[HSE06] Lu2WO6 (P2_12_12_1), nitrogen dopant on an oxygen site (NO), site at 0.18 0.64 0.82, multiplicity 4, Wyckoff letter a (remark: further charges may be stable): (0/-) thermodynamic transition level above the valence band edge = 2.13 eV, (0/-) thermodynamic transition level below the conduction band edge = 2.83 eV
[r²SCAN] MgRh2IrB (P4/mmm): formation enthalpy = -0.39 eV/atom
[r2SCAN+SOC] Ba3CdTa2O9 (barium cadmium tantalate) (P-3m1), holes: S (900 K, doping 1e+18 cm⁻³) = 861 uV/K, S (900 K, doping 1e+19 cm⁻³) = 663 uV/K, S (900 K, doping 1e+20 cm⁻³) = 465 uV/K, S (900 K, doping 1e+21 cm⁻³) = 268 uV/K
[r2SCAN+rVV10 shifted to the HSE06 gap] Ga4SnTe7 (Pmn2_1): refractive index at 589 nm for light polarized along a = 4.02, n (E ∥ b, λ = 589 nm) = 3.71, nc(589 nm) = 3.87
[r2SCAN with HSE06 band edges] Pb3ZrTi2O9 (Cm), antisite zirconium on the titanium sublattice (ZrTi), 2a site at x = 0.31, y = 0, z = 0.82, growth conditions giving the lowest defect formation energy: formation energy for EF in the middle of the band gap = 0.17 eV
[r²SCAN] Mg2VN3 (C2/c) (remark: has imaginary modes; without LO-TO splitting): maximum zone-center phonon frequency (no LO-TO splitting) = 815 cm^-1
[HSE06] NiP4 (C2/m): calculated VBM–CBM gap = 0.00 eV
[r2SCAN+rVV10] Bi2MnTe4 (manganese bismuth telluride) (R-3m) (remark: may be too low, without LO-TO splitting): phonon cut-off frequency ν_max = 161 cm^-1
[r2SCAN+rVV10 and r2SCAN] In(TeO3)Cl (P2_1/c): electron Fröhlich coupling constant = 3.07, electron polaron binding energy = 142 meV, hole Fröhlich parameter αh = 6.22, average LO phonon energy = 44 meV
[r²SCAN] Ag2Mn2AlS6 (C2/m): DOS-weighted average of E − EF over occupied S 3p states = -3.44 eV
[r²SCAN] Rb2RhCl2F4 (I4/mmm): Curie–Weiss temperature = -0.24 K
[r²SCAN] SrPtAgAl5 (Imm2) (remark: metallic, and in good metals electrons carry most of the heat): K/G = 1.64, P-wave velocity VP = 5.23 km/s, transverse elastic wave velocity vt = 3.03 km/s, Debye velocity = 3.37 km/s, Debye temperature (ΘD) = 374 K, minimum lattice thermal conductivity = 0.87 W/mK
[PBEsol] Rb2WO2F4 (C2/m): formation enthalpy = -2.57 eV/atom
[r2SCAN+rVV10 and r2SCAN] Al2BiAs (I-42d): electron Fröhlich coupling constant = 0.071, electron polaron binding energy = 2.8 meV, hole Fröhlich parameter αh = 0.147, stabilisation energy of the hole polaron = 5.8 meV, average LO phonon energy = 39 meV
[r2SCAN+SOC] La4Te3S4 (C2/m), electrons as charge carriers: S (300 K, doping 1e+18 cm⁻³) = -635 uV/K, S (300 K, doping 1e+19 cm⁻³) = -438 uV/K, S (300 K, doping 1e+20 cm⁻³) = -250 uV/K, S (300 K, doping 1e+21 cm⁻³) = -62 uV/K
[PBEsol] B3N2P (I-4m2): softest optical mode frequency at q = 0 (negative if unstable) = 347.7 cm^-1, mean electronic dielectric constant ε∞ = 8.192, long-wavelength refractive index n∞ averaged over polarisation directions = 2.862